Crystal; Space group; Functional; Result
Cs3PaSc2Se6; C2/m, monoclinic; r2SCAN+rVV10; "E_above_hull 12 meV/atom; atomisation energy per atom 4.57 eV atom⁻¹; total density of states (TDOS) at E_F 0.51 per eV per atom; band value of the electronic specific heat coefficient 14.4 mJ/(mol K²); density ρ 5.49 g/cm3; ΔE_f with SOC -1.752 eV atom⁻¹"
Ga4Sc2Ti3; P2_1/c, monoclinic; DFT (r2SCAN); "E_above_hull 8 meV/atom; atomisation energy per atom 4.30 eV atom⁻¹; total density of states (TDOS) at E_F 0.68 per eV per atom; band value of the electronic specific heat coefficient 14.49 mJ/(mol K²); density ρ 5.28 g/cm3"
Am2BaFeS5; I4/mcm, tetragonal; DFT (r2SCAN); "E_above_hull 8 meV/atom; atomisation energy per atom 4.72 eV atom⁻¹; total density of states (TDOS) at E_F 0.83 per eV per atom; band value of the electronic specific heat coefficient 17.55 mJ/(mol K²); density ρ 6.75 g/cm3; ΔE_f with SOC -1.846 eV atom⁻¹"
Sc8MgNi2; C2/m; DFT (r2SCAN); "E_above_hull 38 meV/atom; atomisation energy per atom 4.09 eV atom⁻¹; total density of states (TDOS) at E_F 0.73 per eV per atom; band value of the electronic specific heat coefficient 19.0 mJ/(mol K²); density ρ 3.45 g/cm3"
Cu3O12Ti4Y; Im-3, cubic; r2SCAN+U; "E_above_hull 35 meV/atom; total density of states (TDOS) at E_F 0.28 per eV per atom; band value of the electronic specific heat coefficient 13.4 mJ/(mol K²); density ρ 5.41 g/cm3"
AuCu2Y4Zn; R-3m, rhombohedral; DFT (r2SCAN); "E_above_hull 22 meV/atom; atomisation energy per atom 4.08 eV atom⁻¹; total density of states (TDOS) at E_F 0.58 per eV per atom; band value of the electronic specific heat coefficient 11.04 mJ/(mol K²); density ρ 7.08 g/cm3; ΔE_f with SOC -0.448 eV atom⁻¹"
La3Cu2Ga4; C2/m; DFT (r2SCAN); "E_above_hull 49 meV/atom; atomisation energy per atom 4.00 eV atom⁻¹; total density of states (TDOS) at E_F 0.64 per eV per atom; band value of the electronic specific heat coefficient 13.50 mJ/(mol K²); density ρ 6.71 g/cm3"
HfNiRhIr; Pmmm; DFT (r2SCAN); "E_above_hull 15 meV/atom; atomisation energy per atom 6.60 eV atom⁻¹; total density of states (TDOS) at E_F 0.76 per eV per atom; band value of the electronic specific heat coefficient 7.20 mJ/(mol K²); density ρ 15.32 g/cm3; ΔE_f with SOC -0.706 eV atom⁻¹"